Simulation summary

Ge₂VSe₄ in No. 166 by r2SCAN + spin-orbit coupling → magnetocrystalline anisotropy K 0.083 MJ/m³, magnetocrystalline energy 0.080 meV per magnetic atom
β-sodium manganese dioxide by r2SCAN + spin-orbit coupling → magnetocrystalline anisotropy K 2.24 MJ/m³, magnetocrystalline energy 0.60 meV per magnetic atom